DFT results

Gd2S3-type Y2O3 in Pnma, holes
functional: HSE06 + SOC
thermoelectric power (TEP) at 300 K with doping of 1e+18 per cubic centimetre: 712 μV/K
thermoelectric power (TEP) at 300 K with doping of 1e+19 per cubic centimetre: 515 μV/K
thermoelectric power (TEP) at 300 K with doping of 1e+20 per cubic centimetre: 321 μV/K
thermoelectric power (TEP) at 300 K with doping of 1e+21 per cubic centimetre: 145 μV/K

BaBiBS$_{4}$ in #12, n-type carriers
functional: r2SCAN + SOC
thermoelectric power (TEP) at 300 K with doping of 1e+18 per cubic centimetre: -649 μV/K
thermoelectric power (TEP) at 300 K with doping of 1e+19 per cubic centimetre: -450 μV/K
thermoelectric power (TEP) at 300 K with doping of 1e+20 per cubic centimetre: -252 μV/K
thermoelectric power (TEP) at 300 K with doping of 1e+21 per cubic centimetre: -74 μV/K

defect chalcopyrite zinc gallium selenide, n-type carriers
functional: HSE06 + SOC
thermoelectric power (TEP) at 300 K with doping of 1e+18 per cubic centimetre: -268 μV/K
thermoelectric power (TEP) at 300 K with doping of 1e+19 per cubic centimetre: -104 μV/K
thermoelectric power (TEP) at 300 K with doping of 1e+20 per cubic centimetre: -28 μV/K

bismuth niobate in #88, n-type carriers
functional: r2SCAN + SOC
thermoelectric power (TEP) at 300 K with doping of 1e+18 per cubic centimetre: -743 μV/K
thermoelectric power (TEP) at 300 K with doping of 1e+19 per cubic centimetre: -545 μV/K
thermoelectric power (TEP) at 300 K with doping of 1e+20 per cubic centimetre: -347 μV/K
thermoelectric power (TEP) at 300 K with doping of 1e+21 per cubic centimetre: -152 μV/K

K2Zr(IO3)6 in R-3, holes
functional: r2SCAN + SOC
thermoelectric power (TEP) at 300 K with doping of 1e+18 per cubic centimetre: 658 μV/K
thermoelectric power (TEP) at 300 K with doping of 1e+19 per cubic centimetre: 460 μV/K
thermoelectric power (TEP) at 300 K with doping of 1e+20 per cubic centimetre: 264 μV/K
thermoelectric power (TEP) at 300 K with doping of 1e+21 per cubic centimetre: 86 μV/K

MgHfF$_{6}$ in #148, n-type carriers
functional: r2SCAN + SOC
remark: The electrons are so heavy that they may hop rather than move in bands, which the calculation assumes
thermoelectric power (TEP) at 300 K with doping of 1e+18 per cubic centimetre: -876 μV/K
thermoelectric power (TEP) at 300 K with doping of 1e+19 per cubic centimetre: -678 μV/K
thermoelectric power (TEP) at 300 K with doping of 1e+20 per cubic centimetre: -479 μV/K
thermoelectric power (TEP) at 300 K with doping of 1e+21 per cubic centimetre: -280 μV/K

ammonium aluminum carbonate hydroxide in #62, n-type carriers
functional: HSE06 + SOC
thermoelectric power (TEP) at 300 K with doping of 1e+18 per cubic centimetre: -435 μV/K
thermoelectric power (TEP) at 300 K with doping of 1e+19 per cubic centimetre: -242 μV/K
thermoelectric power (TEP) at 300 K with doping of 1e+20 per cubic centimetre: -88 μV/K

YMoN$_{3}$ in #11, hole transport
functional: r2SCAN + SOC
thermoelectric power (TEP) at 300 K with doping of 1e+18 per cubic centimetre: 611 μV/K
thermoelectric power (TEP) at 300 K with doping of 1e+19 per cubic centimetre: 414 μV/K
thermoelectric power (TEP) at 300 K with doping of 1e+20 per cubic centimetre: 228 μV/K
thermoelectric power (TEP) at 300 K with doping of 1e+21 per cubic centimetre: 94 μV/K

AgBSe$_{2}$ in #2, hole transport
functional: HSE06 + SOC
thermoelectric power (TEP) at 300 K with doping of 1e+18 per cubic centimetre: 515 μV/K
thermoelectric power (TEP) at 300 K with doping of 1e+19 per cubic centimetre: 320 μV/K
thermoelectric power (TEP) at 300 K with doping of 1e+20 per cubic centimetre: 146 μV/K
thermoelectric power (TEP) at 300 K with doping of 1e+21 per cubic centimetre: 46 μV/K

lutetium niobate in #13, n-type carriers
functional: r2SCAN + SOC
thermoelectric power (TEP) at 300 K with doping of 1e+18 per cubic centimetre: -682 μV/K
thermoelectric power (TEP) at 300 K with doping of 1e+19 per cubic centimetre: -484 μV/K
thermoelectric power (TEP) at 300 K with doping of 1e+20 per cubic centimetre: -289 μV/K
thermoelectric power (TEP) at 300 K with doping of 1e+21 per cubic centimetre: -118 μV/K

strontium aluminosilicate in #165, hole transport
functional: r2SCAN + SOC
thermoelectric power (TEP) at 300 K with doping of 1e+18 per cubic centimetre: 684 μV/K
thermoelectric power (TEP) at 300 K with doping of 1e+19 per cubic centimetre: 486 μV/K
thermoelectric power (TEP) at 300 K with doping of 1e+20 per cubic centimetre: 290 μV/K
thermoelectric power (TEP) at 300 K with doping of 1e+21 per cubic centimetre: 107 μV/K

BaGa2SiS6 in P1, holes
functional: r2SCAN + SOC
thermoelectric power (TEP) at 300 K with doping of 1e+18 per cubic centimetre: 701 μV/K
thermoelectric power (TEP) at 300 K with doping of 1e+19 per cubic centimetre: 503 μV/K
thermoelectric power (TEP) at 300 K with doping of 1e+20 per cubic centimetre: 308 μV/K
thermoelectric power (TEP) at 300 K with doping of 1e+21 per cubic centimetre: 126 μV/K